Crystal  Space group  System  Method  Remark  Result
S  No. 15  (100) biaxial strain, ε = +1.5%  HSE06+D3  -  computed minimum direct band gap 3.417 eV; hole effective mass (harmonic mean over directions) 2.095 m₀; elastic strain energy 0.133 meV atom⁻¹; mean in-plane stress σ∥ (positive = tensile) 0.076 GPa
MgTiCu4  No. 216  Zr_Ti, substituted fraction x = 1/4  PBEsol  -  substitution energy E_sub -0.53 eV
YCuAu  No. 187  -  r2SCAN  -  formation enthalpy -0.60 eV/atom
NpI3Br  No. 63  -  r²SCAN+rVV10  -  total magnetic moment per atom 0.00 μB per atom
AgZnRhF6  No. 163  electron carriers  r²SCAN + spin-orbit coupling  The electrons are so heavy that they may hop rather than move in bands, which the calculation assumes  thermoelectric power (TEP) at 300 K with doping of 1e+18 per cubic centimetre -781 μV K⁻¹; thermoelectric power (TEP) at 300 K with doping of 1e+19 per cubic centimetre -582 μV K⁻¹; thermoelectric power (TEP) at 300 K with doping of 1e+20 per cubic centimetre -384 μV K⁻¹; thermoelectric power (TEP) at 300 K with doping of 1e+21 per cubic centimetre -189 μV K⁻¹
Mn3OF8  No. 2  -  r²SCAN+U  -  conduction-band density-of-states effective mass 3.0 m₀; effective density of states at the conduction band edge at 300 K 1.3e+20 cm⁻³; CB1–CB2 separation within the CBM spin channel 0.33 eV; energy offset to the CBM of the other spin channel 1.94 eV; hole effective mass 7.6 m₀; valence-band density-of-states effective mass 4.7 m₀
Y2SiS5  P21/c  -  r2SCAN  -  electron effective mass 1.30 m₀
Co3Ni4Pt2  No. 12  -  r2SCAN  -  mass per unit volume 12.5 g/cm^3
TiTa3  No. 123  -  r2SCAN  metallic, and in good metals electrons carry most of the heat  electronic contribution to the thermal conductivity (WF law, PBEsol, 300 K) 23 W/m-K; ratio of bulk to shear moduli (K/G) 3.22; longitudinal wave speed cL 4.13 km/s; shear-wave speed cs 1.94 km/s; average elastic wave velocity vm 2.18 km/s; TD 248 K; minimum lattice thermal conductivity 0.65 W/m-K
(1 0 0) ScRhAu2 surface  No. 123  ScAu-terminated, with RhAu beneath and, on the other side, RhAu-terminated, with ScAu beneath  r2SCAN  -  average surface energy of the two slab faces 1.74 J m⁻²; isotropic part of the mean tensile surface stress 2.2 N/m
CrSbF4  No. 31  -  r²SCAN+U  -  nearest-neighbour bond length d(Cr–F) 1.93 Å; nearest-neighbour bond length d(Sb–F) 2.00 Å
NiIrSn2  No. 51  -  r2SCAN  -  Sn 5p electron count per atom (filled states) 2.6; centre of gravity of the occupied Sn 5p states with respect to the Fermi energy -3.47 eV